First-principles data

Hf2MoTe2 (No. 139), spin-orbit: if heavy | the Boltzmann equation for a metal (r2SCAN, scaled by Ziman's formula, with PBEsol's spin-orbit correction) | phonon-limited resistivity at 77 K from the Ziman formula (r2SCAN, including any spin-orbit correction): 21.34 μΩ cm